According to Boltzmann transport with scattering in proportion to the density of states (r2SCAN's bands fitted to HSE06's, with spin-orbit coupling), RhNi3NaCs2Te6 (R-3m) (temperature: 300, bands: hse06, doping: 19) has a Seebeck coefficient α at room temperature for 10¹⁹ cm⁻³ electron doping with relaxation time τ ∝ 1/DOS of -358 μV K⁻¹ and a p-type Seebeck coefficient S (10¹⁹ cm⁻³, 300 K, DOS-proportional scattering) of 452 μV K⁻¹.